Calculated properties

Mg2HfTaN4 (P2/m)
functional: SevenNet-0 (machine-learned potential)
volume of the conventional unit cell (Z = 1): 87.69 Å³